At the AFQMC level, SrO2 (C2/c) shows a cohesion energy of 4.475 eV per atom.
According to r2SCAN+U ΔSCF, scaled to measurement, AlSr4Ba2SiO9F (I-4, No. 82) has an estimated lowest 4f→5d absorption energy of Ce³⁺ of 3.16 eV.
According to r2SCAN shifted to the HSE06 gap, PbCu2Se3O9 (P-1, No. 2) has a static refractive index n(0) of 1.97, a high-frequency dielectric constant of 3.89, a refractive index at 589 nm of 2.03, a zero-frequency electronic birefringence Δn(0) of 0.104, a Δn(589 nm) of 0.116 and an Abbe number (νd) of 23.
At the r2SCAN level, Ga2AgPd2 (P4/mbm, No. 127) shows a lightness (L*) of 76, an a* value of -1, a b* of -2 and a CIELAB chroma C* of 3.
At the r2SCAN level, Zn9Au2Sr (I4_1/amd, No. 141) (remark: metallic, and in good metals electrons carry most of the heat) shows a Pugh's ductility index (B/G) of 2.21, a longitudinal sound velocity of 4.03 km s⁻¹, a transverse sound velocity of 2.14 km s⁻¹, a vm of 2.39 km s⁻¹, a Debye temperature (ΘD) of 278 K and a minimum lattice thermal conductivity κ_min of 0.71 W/(m·K).
At the r2SCAN level, Zn2NiMnHfGe4 (Amm2, No. 38) (remark: the magnetic order is undecided) shows a largest atomic magnetic moment of 3.91 Bohr magnetons, a magnetisation μ0M of 0.12 T, a modulus of the electron spin polarization P(EF) of 2 % and an E(lowest non-FM order) − E(FM) of -11 meV per magnetic atom.
According to r2SCAN, a statistically disordered mixed crystal of CoRuMnSn (Fm-3m, No. 225) has a ΔHf of -0.15 eV per atom.
At the r2SCAN+U shifted to the HSE06 gap level, Ba2FeO4 (P21/c) shows a static refractive index n(0) of 2.05, a high-frequency dielectric constant of 4.21, a refractive index at 589 nm of 2.22, a zero-frequency electronic birefringence Δn(0) of 0.154, a Δn(589 nm) of 0.259 and a direct optical absorption onset E_onset at 1 μm⁻¹ of 2.48 eV.
At the r2SCAN+rVV10 level, ThInTlCl6 (P-31c, No. 163) shows a valence-band separation Ev1 − Ev2 of 0.00 eV.
According to r2SCAN+rVV10, C5H11NNiO7S (P2_1, No. 4) has a principal component of the electric field gradient at the nitrogen site of -7.92 ×10²¹ V/m², an asymmetry parameter of the electric field gradient at N of 0.49, a N quadrupolar coupling constant CQ (absolute value) of 3.91 MHz, a frequency of the uppermost N NQR line of 3.42 MHz, a principal component of the electric field gradient at the nickel site of 1.81 ×10²¹ V/m² and an asymmetry parameter of the electric field gradient at Ni of 0.75.
At the r2SCAN shifted to the HSE06 gap level, Li2PdS2O8 (P-1, No. 2) shows a refractive index at 589 nm at 17° to the c axis of 1.64, a n(589 nm) at 29° from the b axis of 1.82 and a refractive index n at 18° from [100] (λ = 589 nm) of 1.88.
According to r2SCAN, MgSc4O (C2/c, No. 15) has a maximum ρλ over the transport axes of 41.3 ×10⁻¹⁶ Ω m² and a transport spin polarization of -13 %.
At the HSE06 level, BiInRbH (R3m, No. 160) shows a calculated energy gap of 0.47 eV.
At the HSE12 level, hexagonal ZrO (P-62m, No. 189) shows a frequency of the lowest Γ-point optical mode (negative values denote imaginary frequencies) of 198.1 cm⁻¹.
According to r2SCAN, RuLa2Ge (P2_1/m, No. 11) has a Drude plasma energy ħΩ_p of 2.79 eV, a root-mean-square Fermi velocity of 3.23 ×10⁵ m/s, a bulk resistivity × electron mean free path of 21.8 ×10⁻¹⁶ Ω m², a plasma frequency along the direction where it is lowest of 2.15 eV, an ωp,max of 3.19 eV and a resistivity–mean free path product along the best axis of 17.3 ×10⁻¹⁶ Ω m².
At the r2SCAN+rVV10 level, Zn2RhSr8 (C2/m, No. 12) shows a Bader partial charge averaged over Sr sites of 0.74 e, a Bader partial charge averaged over Rh sites of -2.54 e and a Bader partial charge averaged over Zn sites of -1.69 e.